Simulation summary

With r2SCAN meta-GGA, we obtain for cubic Zr$_2$Co$_6$C (Fm$\bar{3}$m, cubic) a colour CIELAB (L*) of 80, a colour CIELAB (a*) of 2, a colour CIELAB (b*) of -2 and a colour CIELAB (C*) of 3.
Calculations on SrMg9Pd2 (I41/amd) with r2SCAN meta-GGA yield a colour CIELAB (L*) of 89, a colour CIELAB (a*) of 0.00, a colour CIELAB (b*) of 5 and a colour CIELAB (C*) of 5.
With r2SCAN meta-GGA, we obtain for ZrPt7Si2 (I4/mmm) a colour CIELAB (L*) of 81, a colour CIELAB (a*) of -4, a colour CIELAB (b*) of 3 and a colour CIELAB (C*) of 5.
Calculations on Nb2InB (P63/mmc) with r2SCAN meta-GGA yield a colour CIELAB (L*) of 73, a colour CIELAB (a*) of 2, a colour CIELAB (b*) of -2 and a colour CIELAB (C*) of 3.
Calculations on tetragonal Ba$_3$Ir$_4$Ge$_{16}$ (I4/mmm, tetragonal) with r2SCAN meta-GGA yield a colour CIELAB (L*) of 75, a colour CIELAB (a*) of 0.00 and a colour CIELAB (C*) of 1.
With r2SCAN meta-GGA, we obtain for orthorhombic La$_2$Au$_4$Al$_3$ (Cmce, orthorhombic) a colour CIELAB (L*) of 83, a colour CIELAB (a*) of 0.00, a colour CIELAB (b*) of 5 and a colour CIELAB (C*) of 5.
With r2SCAN meta-GGA, we obtain for tetragonal TaNi$_2$Ru (P4/mmm, tetragonal) a colour CIELAB (L*) of 84, a colour CIELAB (a*) of -1, a colour CIELAB (b*) of 3 and a colour CIELAB (C*) of 3.
With r2SCAN meta-GGA, we obtain for C15 NpFe$_2$ (Fd$\bar{3}$m, cubic) a colour CIELAB (L*) of 82, a colour CIELAB (a*) of -3, a colour CIELAB (b*) of 5 and a colour CIELAB (C*) of 6.